Calculated properties

Q: What does Meep, on r2SCAN give for the Ni-Rh compound Ni3Rh8 in C2/m?
A: The WGP ER (λ = 193 nm) is 9.6 dB and the 193 nm transmittance as a wire-grid polarizer is 26 %.

Task: estimate the Meep, on r2SCAN result for the Gd-Ni-Al compound GdNiAl2 in Cmcm.
Answer: WGP ER (λ = 193 nm) 17.3 dB and 193 nm transmittance as a wire-grid polarizer 29 %

Q: What does Meep, on r2SCAN give for bismuth vanadium oxide (Bi6VO12) in R-3?
A: The WGP ER (λ = 193 nm) is 35.6 dB and the 193 nm transmittance as a wire-grid polarizer is 27 %.